Calculated properties

AM05 predicts that a neutral scandium antisite on the aluminum site (Sc_Al) in cubic ScHfAl₄ in F4̄3m, no. 216 (48-atom cell, from the pure elements) (remark: doubtful: it includes the strain energy of another functional's geometry) has a formation energy of 1.46 eV.